Simulation summary

compound  symmetry  case  method  remark  result
cubic PoY  Fm-3m  -  r²SCAN+rVV10  -  density of states at the Fermi level with spin-orbit coupling 0.67 per eV per atom
RhGa2Al  Cmcm  -  DFT-r2SCAN  -  Rh 4d orbital occupancy per atom 8.4; Rh 4d-band center vs. EF (occupied states) -3.24 eV; Ga 4s orbital occupancy per atom 1.0; Ga 4s-band center vs. EF (occupied states) -6.88 eV; Ga 4p orbital occupancy per atom 2.1; Ga 4p-band center vs. EF (occupied states) -4.26 eV
rhombohedral BrNU  R-3m  -  DFT-HSE06  -  theoretical E_gap 1.16 eV
rhombohedral Al6As3GaP4  R3m  -  TASK  -  theoretical minimum direct energy gap 2.643 eV
tetragonal GeIn4Sb2Te  I-42m  T/K = 600  r²SCAN+rVV10  -  frequency at 50% cumulative lattice thermal conductivity 28 cm-1; frequency at 90% cumulative lattice thermal conductivity 70 cm-1
triclinic Br4Hg2InTl  P1  -  r²SCAN+rVV10  -  Tl-site Vzz -10.8 ×10²¹ V/m²; In-site Vzz 3.72 ×10²¹ V/m²; ηQ(In) 0.96; abs(CQ) for In 69.4 MHz; highest In NQR frequency 10.7 MHz
Mn3ScO6  Ibca  -  DFT-HSE06  -  theoretical smallest direct gap 2.68 eV
Hf3SiO8  P-43m  -  DFT-HSE06  -  theoretical smallest direct gap 6.07 eV; bandgap calculated with spin–orbit coupling (SOC) 6.03 eV; theoretical smallest direct gap including spin–orbit coupling (SOC) 6.06 eV
trigonal Mo2Se6W  P3m1  negative charge carriers (e⁻)  r²SCAN + spin-orbit coupling  The undoped crystal's own electrons and holes change the coefficient by 10 μV/K or more up to 10¹⁸ per cm³ at 900 K, and the second set's often at heavier doping and lower temperature too. Those values hang on the gap, and on giving electrons and holes the same relaxation time. r2SCAN usually makes a gap too narrow. HSE06 gives these bands a gap of 1.30 eV  Seebeck coefficient at 300 K and a carrier concentration of 1e+18 cm⁻³ -595 μV/K; Seebeck coefficient at 300 K and a carrier concentration of 1e+19 cm⁻³ -398 μV/K; Seebeck coefficient at 300 K and a carrier concentration of 1e+20 cm⁻³ -214 μV/K; Seebeck coefficient at 300 K and a carrier concentration of 1e+21 cm⁻³ -75 μV/K
orthorhombic Eu3O6V  Cmc2_1  -  DFT-r2SCAN  -  Eu 5d orbital occupancy per atom 1.0; Eu 5d-band center vs. EF (occupied states) -4.76 eV; Eu 4f orbital occupancy per atom 6.6; Eu 4f-band center vs. EF (occupied states) -0.58 eV; V 3d orbital occupancy per atom 3.0; V 3d-band center vs. EF (occupied states) -6.28 eV
rhombohedral AcCsSeTe  R3m  -  r²SCAN+D3(BJ)-ATM+SOC  -  mean atomic volume 41.9 Å³ per atom
TiMn2B4  Immm  -  DFT-r2SCAN  -  ε′(633 nm) 3.0; imaginary part of the dielectric function at 633 nm 24